| Compound | Space group | Functional | E$_{hull}$ (compound itself excluded from the hull) [meV/atom] |
|---|---|---|---|
| Ac2Si2S7 | P-1 | DFT (r2SCAN) | -1 |